Calculated properties

Q: What does r2SCAN meta-GGA give for Bi1 C1 Mg1 Y2 [P4/mmm]?
A: The energy above the ground-state hull is 42 meV atom⁻¹, the cohesion energy is 4.57 eV atom⁻¹, the density of states at the Fermi energy is 0.34 per eV per atom, the γ_bare is 4.05 mJ/(mol K²), the ρ is 6.42 g/cm³ and the formation energy E_f calculated with spin–orbit coupling (SOC) is -0.582 eV atom⁻¹.

Q: What does PBEsol+DMFT give for HfIrCoAl [I-4m2]?
A: The electronic specific-heat coefficient γ is 20.300 mJ/(mol K²).

Task: estimate the r2SCAN meta-GGA result for Pt5ZnGe [P4/mmm].
Answer: energy above the ground-state hull 16 meV atom⁻¹, cohesion energy 5.20 eV atom⁻¹, density of states at the Fermi energy 0.61 per eV per atom, γ_bare 10.08 mJ/(mol K²), ρ 16.91 g/cm³ and formation energy E_f calculated with spin–orbit coupling (SOC) -0.344 eV atom⁻¹

Task: estimate the r2SCAN+U+rVV10 result for RbTl2CuBr5 (rubidium thallium copper bromide) [I4cm].
Answer: energy above the ground-state hull 22 meV atom⁻¹, density of states at the Fermi energy 0.35 per eV per atom, γ_bare 7.47 mJ/(mol K²), ρ 5.78 g/cm³ and formation energy E_f calculated with spin–orbit coupling (SOC) -0.973 eV atom⁻¹

Q: What does r2SCAN+rVV10 give for Ba3PuTe4 (barium plutonium telluride) [Cmmm]?
A: The energy above the ground-state hull is 46 meV atom⁻¹, the cohesion energy is 4.45 eV atom⁻¹, the density of states at the Fermi energy is 0.43 per eV per atom, the γ_bare is 8.08 mJ/(mol K²), the ρ is 6.03 g/cm³ and the formation energy E_f calculated with spin–orbit coupling (SOC) is -1.865 eV atom⁻¹.

Task: estimate the r2SCAN meta-GGA result for Hf4Ta2Ga3C3 [C2/c].
Answer: energy above the ground-state hull 0.0 meV atom⁻¹, cohesion energy 6.85 eV atom⁻¹, density of states at the Fermi energy 0.29 per eV per atom, γ_bare 8.2 mJ/(mol K²), ρ 11.88 g/cm³ and formation energy E_f calculated with spin–orbit coupling (SOC) -0.796 eV atom⁻¹

Q: What does a learned potential, harmonic, on a structure that the potential relaxed and DFT didn't give for Ba2 Cs2 O1 Te2 [I4/mmm]?
A: The edge ratio ν_high/ν_low of the lowest-lying vibrational band gap predicted by an ML potential (1 for a gapless spectrum) is 1, the zero-point energy from a machine-learned potential is 17.5 meV atom⁻¹ and the vibrational contribution to the entropy at T = 298 K (ML potential) is 345.8 J/(mol K).

Q: What does harmonic phonons (r2SCAN+U, with PBEsol+U's Born charges) give for CuNiMnO4 [Imma]?
A: The S_vib (298 K, r2SCAN+U) is 121.8 J/(mol K), the vibrational heat capacity C_v at 298 K from r2SCAN+U harmonic phonons is 130.9 J/(mol K), the lowest phonon frequency at cell-doubling wave vectors (r2SCAN+U, negative if imaginary) is 56 cm-1, the r2SCAN+U top-to-bottom frequency ratio of the first phonon gap (1 if gapless) is 1.01, the max. phonon frequency at q = 0 (r2SCAN+U, without NAC) is 671 cm-1 and the largest imaginary phonon frequency (r2SCAN+U, reported as negative, 0 if none) is 0 cm-1.